formula  space group  theory  remark  result  expt.
Y2MnFeO6  P21/c  HSEsol  the magnetic order is undecided  highest magnetic moment on any atom 3.90 μ_B; magnetization 0.11 T; energy change from FM to the most stable non-FM ordering -88 meV per magnetic atom  -
ZrFeSi  Pnma, #62  r²SCAN  -  highest magnetic moment on any atom 2.35 μ_B; magnetization 0.51 T; magnitude of the spin polarization at the Fermi level 44 %; energy change from FM to the most stable non-FM ordering 26 meV per magnetic atom  -
FePt (iron platinum)  Imma, #74  r²SCAN  -  highest magnetic moment on any atom 3.31 μ_B; magnetization 1.48 T; magnitude of the spin polarization at the Fermi level 50 %; energy change from FM to the most stable non-FM ordering 44 meV per magnetic atom  FePt (CuAuI type, P4/mmm): ordered moment = 2.8 μB (for Fe, 300 K, atomically ordered); FePt (P4/mmm): saturation magnetisation = 1.43 T (298 K)
Mn4Ir3Al  I-4m2, #119  r²SCAN  -  highest magnetic moment on any atom 3.65 μ_B; magnetization 0.00 T; magnitude of the spin polarization at the Fermi level 0.00 %; energy change from FM to the most stable non-FM ordering -256 meV per magnetic atom  -
ErCo3Ga2  P6/mmm  r²SCAN  4f moments left out  highest magnetic moment on any atom 1.85 μ_B; magnetization 0.00 T; magnitude of the spin polarization at the Fermi level 0.00 %; energy change from FM to the most stable non-FM ordering -14 meV per magnetic atom  -
Mn5Ti(PO4)6  P1  r²SCAN+U  the magnetic order is undecided  highest magnetic moment on any atom 4.23 μ_B; magnetization 0.35 T; energy change from FM to the most stable non-FM ordering -2 meV per magnetic atom  -
Cu5O2(PO4)2  P-1  r²SCAN+U+rVV10  -  highest magnetic moment on any atom 0.70 μ_B; magnetization 0.00 T; energy change from FM to the most stable non-FM ordering -15 meV per magnetic atom  -
Gd3GaO6  Cmc2_1, #36  r²SCAN  the magnetic order is undecided  highest magnetic moment on any atom 6.86 μ_B; magnetization 0.00 T; energy change from FM to the most stable non-FM ordering -3 meV per magnetic atom  -
Ag5TiS4  P-1, #2  r²SCAN+rVV10  the magnetic order is undecided  highest magnetic moment on any atom 0.32 μ_B; magnetization 0.00 T; magnitude of the spin polarization at the Fermi level 0.00 %; energy change from FM to the most stable non-FM ordering -3 meV per magnetic atom  -
Na2Ti3Cl8  R-3m, #166  r²SCAN+U  the magnetic order is undecided  highest magnetic moment on any atom 1.57 μ_B; magnetization 0.07 T; energy change from FM to the most stable non-FM ordering -17 meV per magnetic atom  -
AlTi2N3  P-3m1, #164  r²SCAN  -  highest magnetic moment on any atom 0.06 μ_B; magnetization 0.06 T; magnitude of the spin polarization at the Fermi level 10 %  -
YNbPd2Se5  P21/c  r²SCAN+rVV10  the magnetic order is undecided  highest magnetic moment on any atom 0.32 μ_B; magnetization 0.00 T; magnitude of the spin polarization at the Fermi level 0.00 %; energy change from FM to the most stable non-FM ordering -3 meV per magnetic atom  -
FeCo3Al2  P-3m1, #164  revTPSS  -  highest magnetic moment on any atom 2.71 μ_B; magnetization 0.87 T; magnitude of the spin polarization at the Fermi level 100 %; energy change from FM to the most stable non-FM ordering 64 meV per magnetic atom  -
Mn9CoGe4  I222, #23  r²SCAN  -  highest magnetic moment on any atom 3.73 μ_B; magnetization 0.09 T; magnitude of the spin polarization at the Fermi level 3 %; energy change from FM to the most stable non-FM ordering -93 meV per magnetic atom  -
Mo2Mn3Si  P6_3/mmc, #194  r²SCAN  -  highest magnetic moment on any atom 2.45 μ_B; magnetization 0.00 T; magnitude of the spin polarization at the Fermi level 0.00 %; energy change from FM to the most stable non-FM ordering -52 meV per magnetic atom  -
SrScO  P4/nmm, #129  r²SCAN  the magnetic order is undecided  highest magnetic moment on any atom 0.22 μ_B; magnetization 0.02 T; magnitude of the spin polarization at the Fermi level 10 %; energy change from FM to the most stable non-FM ordering -4 meV per magnetic atom  -
Ba3Ti3O8  C2/m, #12  HSE  -  highest magnetic moment on any atom 0.65 μ_B; magnetization 0.00 T; energy change from FM to the most stable non-FM ordering -33 meV per magnetic atom  -
FeCoNi3  Cmcm, #63  OFR2  -  highest magnetic moment on any atom 2.82 μ_B; magnetization 1.40 T; magnitude of the spin polarization at the Fermi level 58 %; energy change from FM to the most stable non-FM ordering 27 meV per magnetic atom  -
Fe6PdCuAl8  R3m, #160  r²SCAN  the magnetic order is undecided  highest magnetic moment on any atom 2.61 μ_B; magnetization 0.00 T; magnitude of the spin polarization at the Fermi level 0.00 %; energy change from FM to the most stable non-FM ordering -26 meV per magnetic atom  -
AlCO4  P-1, #2  r²SCAN+rVV10  -  highest magnetic moment on any atom 0.57 μ_B; magnetization 0.03 T; energy change from FM to the most stable non-FM ordering -10 meV per magnetic atom  -
Mn2Ni2GaAs  P2_1/m, #11  r²SCAN  -  highest magnetic moment on any atom 3.90 μ_B; magnetization 0.00 T; magnitude of the spin polarization at the Fermi level 0.00 %; energy change from FM to the most stable non-FM ordering -12 meV per magnetic atom  -
Ca5V3O13  P63/m  r²SCAN  -  highest magnetic moment on any atom 0.88 μ_B; magnetization 0.00 T; energy change from FM to the most stable non-FM ordering -12 meV per magnetic atom  -
GdCr7N16  P-6m2, #187  r²SCANh  the magnetic order is undecided  highest magnetic moment on any atom 6.82 μ_B; magnetization 0.23 T  -
Ba4Mo2TcO12  R-3m, #166  r²SCAN+U  -  highest magnetic moment on any atom 1.60 μ_B; magnetization 0.00 T; energy change from FM to the most stable non-FM ordering -8 meV per magnetic atom  -
K2Ca5S2  P-3m1, #164  r²SCAN+rVV10  -  highest magnetic moment on any atom 0.11 μ_B; magnetization 0.02 T; magnitude of the spin polarization at the Fermi level 11 %; energy change from FM to the most stable non-FM ordering 11 meV per magnetic atom  -
Sc10Sb3Te3  P-62m, #189  r²SCAN+rVV10  -  highest magnetic moment on any atom 0.29 μ_B; magnetization 0.00 T; magnitude of the spin polarization at the Fermi level 0.00 %; energy change from FM to the most stable non-FM ordering -6 meV per magnetic atom  -
NaFeMoO5  C2/c, #15  r²SCAN  -  highest magnetic moment on any atom 3.62 μ_B; magnetization 0.00 T; energy change from FM to the most stable non-FM ordering -254 meV per magnetic atom  -
Na2MnO3  C2/m  r²SCAN+rVV10  -  highest magnetic moment on any atom 2.53 μ_B; magnetization 0.00 T; energy change from FM to the most stable non-FM ordering -24 meV per magnetic atom  -
SrCuF4  I4/mcm  r²SCAN+U  -  highest magnetic moment on any atom 0.79 μ_B; magnetization 0.00 T; energy change from FM to the most stable non-FM ordering -1 meV per magnetic atom  -
FeW4(N3)23NBr  P1, #1  r²SCAN+rVV10  -  highest magnetic moment on any atom 3.36 μ_B; magnetization 0.00 T; energy change from FM to the most stable non-FM ordering -7 meV per magnetic atom  -
NiFe2O4 (NFO)  Imma, #74  r²SCAN  -  highest magnetic moment on any atom 3.81 μ_B; magnetization 0.32 T; energy change from FM to the most stable non-FM ordering -277 meV per magnetic atom  NiFe2O4 (Fd-3m): ordered moment = 4.73 μB (for Fe, octahedral site, neutron diffraction); NiFe2O4 (trevorite, Fd-3m): saturation magnetisation = 0.339 T
ordered K0.5Li0.5FeSi2O6  C2, #5  r²SCAN+U  -  highest magnetic moment on any atom 4.01 μ_B; magnetization 0.00 T; energy change from FM to the most stable non-FM ordering -11 meV per magnetic atom  -